Calculated properties

Ir-Ni compound Ir₁₁Ni [P6̄m2, no. 187] by PET-OMat-S (machine-learned potential) → volume of the unit cell 171.7 Å³, number of formula units Z 1
Ti-Fe compound Ti₅Fe₃ [P4/mmm, no. 123] by DFT (r2SCAN) → volume of the conventional unit cell (Z = 1) 109.6 Å³, volume per atom 13.70 Å³
PtGaAgZn [P4mm] by DFT-PBEsol → volume of the unit cell 62.11 Å³, number of formula units Z 1
Sr-Ag-In compound SrAgIn₅ [P4/mmm, no. 123] by DFT (r2SCAN) → volume of the unit cell 183.8 Å³, number of formula units Z 1
Ga-Cu-In compound Ga₂CuIn [P4/mmm, no. 123] by vdW-DF-C09 → unit-cell volume 71.79 Å³, number of formula units Z 1, volume per atom 17.95 Å³
Ba₂Zn₂GeSn [P6̄m2, no. 187] by WC → unit cell volume 171.6 Å³, number of formula units Z 1, volume per atom 28.60 Å³
hafnium tungsten nitride HfW₄N₈ [P2/m, no. 10] by DFT (r2SCAN) → cell volume 135.8 Å³, number of formula units Z 1, volume per atom 10.45 Å³
erbium silver aluminum oxide Er₈AgAl₇O₂₄ [P1̄, no. 2] by r²SCAN0 → cell volume V 405.2 Å³, number of formula units Z 1